BaMgPd2Al2 (space group P-3m1) | HISS+SOC | cell volume: 134.1 Å³ | number of atoms in the cell: 6 | volume per atom: 22.35 Å³
orthorhombic GeRh2Sr (space group Cmcm, #63) | r²SCAN | cell volume (16 atoms): 317.0 Å³
Zr4Mn3Fe3Ni2 (space group P63/mmc) | r²SCAN | cell volume (24 atoms): 365.0 Å³
AuV3O6 (space group P2/m) | r2SCAN+U | cell volume: 127.8 Å³ | number of formula units Z: 1
monoclinic Cr2Pt4Rh3 (space group C2/m, #12) | r²SCAN (remark: not the ground state; doubtful) | cell volume (Z = 2): 259.4 Å³
MgCdZn2O4 (space group Amm2) | GGA-PBEsol | cell volume: 214.1 Å³ | number of formula units Z: 2
tetragonal GeNSr (space group P4/nmm, #129) | DFT-LDA | cell volume (6 atoms): 105.5 Å³ | volume per atom: 17.58 Å³
Zr2PtS4Se2 (space group C2/m) | HSE06+D3(BJ) | cell volume (Z = 2): 377.1 Å³
monoclinic CoGePtSi (space group Pm, #6) | PET-OMat-S (machine-learned potential) | cell volume (Z = 2): 115.0 Å³
ZrTiPd2Si2 (space group R3m) | SevenNet-0+D3(BJ) (machine-learned potential) | cell volume (hexagonal axes): 312.1 Å³ | number of atoms in the cell: 18 | volume per atom: 17.34 Å³
CsAgPdSe2 (space group Imm2) | MACE-MPA-0 (machine-learned potential) | cell volume (Z = 2): 315.6 Å³ | volume per atom: 31.56 Å³
hexagonal Au2Sc3Sn3 (space group P-62m, #189) | GGA-PBEsol | cell volume (Z = 1): 165.8 Å³ | volume per atom: 20.73 Å³
monoclinic Re4Si7 (space group Cm, #8) | BLYP | cell volume (44 atoms): 642.4 Å³
Tl2Cu2ZrTe4 (space group C222) | r2SCAN+rVV10 | cell volume (18 atoms): 524.5 Å³ | volume per atom: 29.14 Å³
Na2TaNbO6 (space group P4/m) | MACE-MPA-0+D3(BJ) (machine-learned potential) | cell volume: 121.0 Å³ | number of atoms in the cell: 10 | volume per atom: 12.10 Å³
orthorhombic CoNiRuSi6 (space group Imm2, #44) | PET-OMat-S (machine-learned potential) | cell volume (Z = 2): 248.8 Å³ | volume per atom: 13.82 Å³
Na4HgF7 (space group Cm) | r²SCAN | cell volume (Z = 2): 327.4 Å³
GaAl2AsSb2 (space group Cm) | MACE-MPA-0 (machine-learned potential) | cell volume (Z = 2): 330.0 Å³
orthorhombic Ge4Hf3Sb4Sc (space group Fmm2, #42) | r²SCAN | cell volume: 999.4 Å³ | number of atoms in the cell: 48
tetragonal CaCo4Sn6 (space group I-42m, #121) | PET-OMat-S (machine-learned potential) | cell volume: 425.0 Å³ | number of atoms in the cell: 22
Ba3SrZr2S4Te4 (space group Amm2) | N12 | cell volume: 841.8 Å³ | number of atoms in the cell: 28 | volume per atom: 30.06 Å³
L12 TaCo3 (space group Pm-3m) | OFR2 | cell volume (4 atoms): 46.28 Å³
orthorhombic HfO8Zr3 (space group Cmmm, #65) | GGA-PBEsol | cell volume: 303.6 Å³ | number of formula units Z: 2 | volume per atom: 12.65 Å³
TiTaSi2 (space group Immm) | MACE-MPA-0 (machine-learned potential) | cell volume (Z = 2): 120.8 Å³